Simulation summary

Calculations on cubic As1 Br1 Li6 O5 (No. 216) with r²SCAN yield an energy above hull (E_hull) of 10 meV per atom, an atomisation energy per atom of 4.14 eV per atom and a calculated density of 3.07 g/cm^3.

Calculations on monoclinic Al2 Au2 S3 Se1 (No. 5) with GGA-PBEsol yield a volume per atom of 20.8 Å³/atom.

With r²SCAN, we obtain for orthorhombic Hf-Rh-Pd compound Hf4RhPd (No. 65) a dNN(Hf–Pd) of 2.84 Å and a dNN(Hf–Rh) of 2.84 Å.

With MPB, on r²SCAN with the gap of HSE06, we obtain for monoclinic scandium indium sulfide (ScIn2S4) (No. 12) (gap: HSE06, wavelength: 470, height: 94) a minimum pitch between two waveguides at 470 nm of 399 nm.

With WC, we obtain for hexagonal Ru-Rh compound Ru7Rh (No. 187) an average DOS within approximately ±0.4 eV of the Fermi level of 0.866 states/eV per atom.

With r²SCAN, we obtain for monoclinic Ge1 O4 Si1 (No. 9) (+1.6% (001) biaxial strain) a lowest q = 0 optical phonon frequency ν_opt (minus sign if imaginary) of 32.11 cm-1, a mean clamped-ion dielectric constant of 2.314 and an isotropically averaged refractive index n(λ → ∞) of 1.521.

Calculations on Heusler Co2VGa with r²SCAN yield a N_3d(EF) of Co in states/(eV·Co atom) of 0.20, a N_3d(EF) of V in states/(eV·V atom) of 0.57, a N_4s(EF) of Ga in states/(eV·Ga atom) of 0.005 and a N_4p(EF) of Ga in states/(eV·Ga atom) of 0.091.

With r²SCAN, we obtain for Zn2TeS (Cm) a formation energy of -0.73 eV per atom.